{"formula": "Bi4Se3S3", "sg": "Pmc21", "case": "Se interstitial", "xc": "r²SCAN+rVV10 with HSE06 band edges", "remark": "further charges may be stable", "transition level above valence band (+4/+2) [eV]": 0.28, "transition level below conduction band (+4/+2) [eV]": 1.41, "transition level above valence band (+2/0) [eV]": 0.80, "transition level below conduction band (+2/0) [eV]": 0.89}
{"formula": "spinel MgSc2Se4", "case": "substitutional Zn impurity at the Sc site", "xc": "r²SCAN with HSE06 band edges", "remark": "further charges may be stable", "transition level above valence band (0/-1) [eV]": 0.39, "transition level below conduction band (0/-1) [eV]": 1.64}